DFT-r2SCAN gives lanthanum yttrium tantalum nitride (La3Y2TaN6) (C2/m, No. 12) a unscreened plasma energy of free electrons of 4.09 eV, a least unscreened plasma energy over polarisations of 4.00 eV, a lowest plasmon of 12.98 eV, a sunlight absorbed by an opaque piece of 60 %, a daylight through a 10 nm film of 70 % and a width of hyperbolic range of 0.00 eV. DFT-r2SCAN gives La3Y2Ag3 intermetallic (Immm, No. 71) a unscreened plasma energy of free electrons of 3.24 eV, a least unscreened plasma energy over polarisations of 2.36 eV, a lowest plasmon of 10.82 eV, a plasmonic quality −ε1/ε2 at 633 nm of 0.29, a sunlight absorbed by an opaque piece of 40 % and a daylight through a 10 nm film of 30 %.